At the r²SCAN level, LiScSb (P4/nmm) shows a density of 4.59 g/cm³, a signed distance to the hull of all other phases (positive above) of 25 meV/atom, a cohesive energy of the solid of 3.58 eV atom⁻¹ and a DOS at the Fermi level of 0.46 per eV per atom.

At the r2SCAN+rVV10 level, amorphous Ta48Ti27La25 oxide (remark: a learned potential made the glass) shows a density of 6.59 g/cm³.

At the r2SCAN+U level, Cu3Ta7O19 (P63/m) shows a density of 8.60 g/cm³ and a signed distance to the hull of all other phases (positive above) of 9 meV/atom.

According to PBEsol, FeRh2Al (P4/mmm) has a density of 9.190 g/cm³, an average nearest-neighbor distance ⟨dNN⟩ of 2.564 angstrom, a lattice parameter a of 2.956 angstrom, a unit-cell parameter c of 5.970 angstrom and an average Al-site bond length (14 nearest neighbors) of 2.734 angstrom.

Experiment gives LiNbO3 (trigonal, R3c) a density of 4.64 g/cm³ (X-ray density). According to r²SCAN, LiNbO3 (lithium niobate) (C2/m) (remark: elastically unstable) has a density of 4.07 g/cm³.

At the r²SCAN level, NaScS2O8 (P-3m1) shows a density of 2.763 g/cm³, an average nearest-neighbor distance ⟨dNN⟩ of 1.612 angstrom, a lattice parameter a of 5.211 angstrom, a unit-cell parameter c of 6.647 angstrom and an average Na-site bond length (12 nearest neighbors) of 2.804 angstrom.

According to r²SCAN, melt-quenched amorphous Ni58Zr35Si7 (at.%) (remark: a learned potential made the glass) has a density of 7.673 g/cm³ and a formation energy relative to the pure elements of -0.407 eV atom⁻¹.

At the HSE06 level, CaFeOTe (Cmcm) shows a density of 4.790 g/cm³, an average nearest-neighbor distance ⟨dNN⟩ of 2.312 angstrom, a lattice parameter a of 4.077 angstrom, a lattice parameter b of 6.188 angstrom, a unit-cell parameter c of 6.892 angstrom and a conventional unit-cell parameter β of 107.2 deg.

At the r²SCAN level, CsCo24Ge26 (P6/mmm) shows a density of 7.51 g/cm³, a signed distance to the hull of all other phases (positive above) of 56 meV/atom, a cohesive energy of the solid of 4.27 eV atom⁻¹ and a DOS at the Fermi level of 0.36 per eV per atom.

At the r²SCAN level, Rh10TiGe5 (Pm) shows a density of 10.64 g/cm³, an average nearest-neighbor distance ⟨dNN⟩ of 2.459 angstrom, a lattice parameter a of 5.431 angstrom, a lattice parameter b of 3.995 angstrom, a unit-cell parameter c of 10.38 angstrom and a conventional unit-cell parameter β of 92.92 deg.

According to r2SCAN+rVV10, Cu3PS4 (copper thiophosphate) (Pmn21) has a density of 4.29 g/cm³, a signed distance to the hull of all other phases (positive above) of -70 meV/atom and a cohesive energy of the solid of 3.91 eV atom⁻¹.

At the r²SCAN level, Pt5Ge (Cmmm) shows a density of 19.05 g/cm³, a signed distance to the hull of all other phases (positive above) of 91 meV/atom, a cohesive energy of the solid of 5.50 eV atom⁻¹ and a DOS at the Fermi level of 0.89 per eV per atom.

At the r²SCAN level, Co2Pt4CuAu (P4mm) shows a density of 17 g/cm³.

At the r²SCAN level, Mg2Rh2Al (I4/mmm) shows a density of 6.08 g/cm³, a signed distance to the hull of all other phases (positive above) of -1 meV/atom, a cohesive energy of the solid of 4.32 eV atom⁻¹ and a DOS at the Fermi level of 0.18 per eV per atom.

At the r²SCAN level, Zr4C2Te (R-3m) shows a density of 6.81 g/cm³.

At the r²SCAN level, CaTa2Ni4 (I4/mmm) shows a density of 9.64 g/cm³, a signed distance to the hull of all other phases (positive above) of 62 meV/atom, a cohesive energy of the solid of 5.44 eV atom⁻¹ and a DOS at the Fermi level of 0.50 per eV per atom.